First-principles data

DFT-PBEsol gives Al4C2SSe [I-4, no. 82] (+3.6% shear, axes [100] and [001]) a minimum optical phonon frequency ω_min at the Γ point (imaginary modes negative) of 157.1 cm-1.
DFT-r2SCAN predicts that NiPd14Cu [Amm2, no. 38] has a mean Ni Bader volume of 11.3 Å3, a mean Pd Bader volume of 15.1 Å3 and a mean Cu Bader volume of 11.4 Å3.
DFT-r2SCAN gives a (021)-oriented surface of Os2Ga5Si [Cmm2, no. 35] an E_surf of 1.27 J m⁻².
DFT-r2SCAN predicts that Ca5TaN5 [Pbcm, no. 57] (evaluated at temperature T = 300 K) has an upper cut-off frequency enclosing 50% of the integrated spectral thermal conductivity κ(ω) for 100 nm grains of 75 cm-1 and an upper cut-off frequency enclosing 90% of the integrated spectral thermal conductivity κ(ω) for 100 nm grains of 215 cm-1.
r2SCAN+rVV10 predicts that BaIn2Bi [P4/mmm, no. 123] has an energy width ΔE of the hyperbolic window of 0.00 eV and an average interband contribution to Im(ε) in the 800–2500 nm range of 49.
DFT-r2SCAN predicts that Co2Ni3 [I4/mmm, no. 139] has a CIE L* of 84, a CIE a* of 1, a colour coordinate b* of -1 and a CIELAB chroma C* of 1.
DFT-r2SCAN gives Zr8C2N3 [C2/m] a Zr 4d contribution to N(E_F) in states per eV per Zr atom of 0.63, a C 2p contribution to N(E_F) in states per eV per C atom of 0.15 and a N 2p contribution to N(E_F) in states per eV per N atom of 0.090.
DFT-r2SCAN gives CaPdF6 [P-31c, no. 163] a high-frequency dielectric constant of 2.57, an ε_ion of 2.58, a refractive index n of 1.60, an optical birefringence of 0.025, a R (below E_g) of 0.054 and an optical polarizability of 9.25 Å³ per formula unit.
r2SCAN+SOC gives Li3FeO4 [P2/c, no. 13] a magneto-crystalline anisotropy energy density K_MCA of 0.039 MJ/m³ and a MCA energy of 0.016 meV per magnetic atom.
DFT-r2SCAN predicts that Nb4SnC2Sb [P-6m2, no. 187] has a real part ε_1 of the complex permittivity for 633 nm light of -3.0 and an Im(ε) at 633 nm of 20.
DFT-r2SCAN gives Rb3PtH5 [P4/mbm] an effective mass of electrons in the (001) plane of 1.4 mₑ and a m_e*[001] of 0.86 mₑ.
DFT-r2SCAN gives Mo2Zn2Al7 [C2/m, no. 12] a mean Mo Bader volume of 27.1 Å3, a mean Zn Bader volume of 19.1 Å3 and a mean Al Bader volume of 11.4 Å3.
DFT-HSE06 gives LuFeSi [I4/mmm, no. 139] (remark: doubtful: it relaxed to a cell whose proportions differ from the given one's by over 8%) a calculated E_g of 0.00 eV.
r2SCAN+D3(BJ) gives SnWMoS6 [Cm] a minimum optical phonon frequency ω_min at the Γ point (imaginary modes negative) of 44.05 cm-1.
DFT-r2SCAN predicts that SrRh3P2 [C2/m] has a mean Sr Bader volume of 15.8 Å3, a mean Rh Bader volume of 16.6 Å3 and a mean P Bader volume of 15.7 Å3.
HSE06+SOC gives Bi4SeS5 [C2/m, no. 12] an intrinsic conductivity per relaxation time σ/τ at 300 K along the least conductive axis of 0.00011 ×10¹⁸ per Ω m s, an intrinsic conductivity per relaxation time σ/τ at 600 K along the least conductive axis of 0.023 ×10¹⁸ per Ω m s and an intrinsic conductivity per relaxation time σ/τ at 900 K along the least conductive axis of 0.18 ×10¹⁸ per Ω m s.